Calculated properties

At the r2SCAN+rVV10 level, potassium promethium yttrium selenide (K3Pm2YSe6) (C2/m, no. 12) shows an a-axis electron effective mass of 0.47 m_e, a me* along b of 0.47 m_e and an effective electron mass along c* of 0.73 m_e.

At the DFT (r2SCAN) level, Ti2GeN (P63/mmc) shows a r2SCAN square-wire resistivity ρ (w = 8 nm, T = 300 K, any SOC correction included) of 22.9 uOhm cm, a τ_Drude (300 K, r2SCAN, SOC-corrected where applicable) of 9.4 fs, an electrical resistivity due to phonon scattering at 77 K in the Ziman approximation, using r2SCAN with any correction for spin-orbit interaction of 2.03 uOhm cm, a Drude plasma frequency from r2SCAN, SOC-corrected where applicable of 5.20 eV, a phonon-limited TCR at 300 K of 0.416 % per K and a maximum-to-minimum directional resistivity ratio from r2SCAN with any spin-orbit coupling correction of 2.73.

According to HSE06+D3(BJ), ZrHfS3Te (Cm, no. 8) (remark: doubtful: it includes the strain energy of another functional's geometry) has a ΔEf of -1.61 eV/atom.

According to DFT (PBEsol), intermetallic MnAu2Ga (Fm-3m, no. 225) (lattice parameters set to MnCu2Ga values) has a frequency of the lowest Γ-point optical mode (negative values denote imaginary frequencies) of 155.4 cm^-1.

At the r2SCAN+U level, MgMnSi2O6 (C2/c, no. 15) shows a bulk modulus K of 105 GPa.

At the DFT (r2SCAN) level, nickel iridium boride (NiIr3B3) (R-3, no. 148) shows an elastic constant C11 of 383 GPa, an elastic constant C12 of 242 GPa, an elastic constant C13 of 195 GPa, an elastic constant C33 of 316 GPa, an elastic constant C44 of 104 GPa and an elastic constant C14 of 6.3 GPa.

At the r2SCAN+SOC level, n-type carriers in barium dysprosium bismuth oxide (Ba2DyBiO6) (Fm-3m, no. 225) shows a Seebeck coefficient at 300 K and a carrier concentration of 1e+18 cm⁻³ of -498 μV/K, a Seebeck coefficient at 300 K and a carrier concentration of 1e+19 cm⁻³ of -304 μV/K, a Seebeck coefficient at 300 K and a carrier concentration of 1e+20 cm⁻³ of -133 μV/K and a Seebeck coefficient at 300 K and a carrier concentration of 1e+21 cm⁻³ of -35 μV/K.

According to r2SCAN+rVV10, Y4SbAs2 (Cmcm, no. 63) has a magnetization M of 0.00 Bohr magnetons per atom.